PdPb₂Cl₆ (P2₁/c, #14)
functional: r2SCAN+rVV10
first moment of the normalized lead partial phonon density of states: 58 cm⁻¹
first moment of the normalized palladium partial phonon density of states: 152 cm⁻¹
first moment of the normalized chlorine partial phonon density of states: 165 cm⁻¹